[r2SCAN] TaNi3 deposited on ZnO(0001): γ_int = 0.57 J m⁻²